DFT results

At the DD-RSH-CAM level, a La-on-Ca substitution in CaAcAgTe3 [P21/m] shows a transition level above valence band (+1/0) of 1.67 eV and a transition level below conduction band (+1/0) of 0.03 eV.